Formula  Space group  Case  Theory  Remark  Result
CoRhAl2  P4/mmm  -  DFT (r2SCAN)  -  principal EFG component Vzz at the Co site -0.50 ×10²¹ V/m²; (Vxx − Vyy)/Vzz at the Co site 0.00; magnitude of CQ(Co) 5.12 MHz; Co NQR frequency ν_NQR (highest line) 1.10 MHz; principal EFG component Vzz at the Rh site 0.82 ×10²¹ V/m²; (Vxx − Vyy)/Vzz at the Rh site 0.00
HfSnPt2S8  P2/m  -1% biaxial strain in the (001) plane  DFT (r2SCAN)  doubtful: the gap is so narrow that the bands may be crossed or inverted  calculated direct gap Eg,dir 1.185 eV
amorphous C48Si39N13 at 2.506 g/cm³  -  -  r²SCAN+rVV10  a learned potential made the glass  harmonic specific heat at 500 K 1.05 J g⁻¹ K⁻¹; harmonic specific heat at 600 K 1.12 J g⁻¹ K⁻¹
Cs2KUSe4  P2/m, monoclinic  -  hybrid DFT (HSE06)  -  calculated band-gap energy 1.67 eV
NiPt5  C2/m, monoclinic  -  DFT (r2SCAN)  -  site-resolved magnetic moment (Ni) 1.18 Bohr magnetons
CaHfSi2O7  C2, monoclinic  -  DFT (r2SCAN)  -  vibrational free energy at 50 K 85 meV per atom; vibrational free energy at 100 K 84 meV per atom; vibrational free energy at 200 K 77 meV per atom; vibrational free energy at 298 K 63 meV per atom; vibrational free energy at 600 K -12 meV per atom; vibrational free energy at 1000 K -163 meV per atom
TaW  P4/nmm, tetragonal  (110) surface, outermost layer TaW, subsurface TaW  DFT (r2SCAN)  -  WF 4.79 eV
Ca3PtSb2  Pnma, orthorhombic  -  r²SCAN+rVV10  -  average Ca Bader charge 1.39 e; average Pt Bader charge -1.41 e; average Sb Bader charge -1.38 e
LaY0.375Ti0.625O3  Pnma, orthorhombic  substitutionally disordered alloy  r²SCAN+U  -  ⟨dNN(Ti–O)⟩ 2.08 Å; ⟨dNN(Y–O)⟩ 2.23 Å
AlIn2Se2P2  C2/m, monoclinic  -  hybrid DFT (HSE06)  without LO-TO splitting  top zone-centre optical mode 341 1/cm
Ba2CaBi2  Cmc2_1, orthorhombic  O-on-Bi substitution (O_Bi), Wyckoff site 4a, x = 0, y = 0.18, z = 0.74  hybrid DFT (HSE06)  -  (+/0) charge transition level above the VBM 1.09 eV; (+/0) charge transition level below the CBM 0.27 eV
Ga2Se2S  I4_1md, tetragonal  -  r²SCAN+rVV10  -  E_above_hull 54 meV per atom; cohesive energy of the solid 3.59 eV per atom; mass density 4.06 g/cm^3
Ba3Si4P6  P2_1/m, monoclinic  H interstitial defect (H_i)  hybrid DFT (HSE06)  -  (+/0) charge transition level above the VBM 1.08 eV; (+/0) charge transition level below the CBM 0.00 eV
Fe2CrCSn  P4/mmm, tetragonal  ε_[001] = -1.5%, uniaxial  DFT (r2SCAN)  -  average volume per atom 12.3 A^3/atom
CoNi2Zn2P2S2  P1, triclinic  -  r²SCAN+rVV10  the magnetic order is undecided  magnetic moment per atom 0.01 Bohr magnetons per atom
Ag2GeS2Te  Cmc2_1, orthorhombic  -  hybrid DFT (HSE06)  -  calculated direct gap Eg,dir 1.429 eV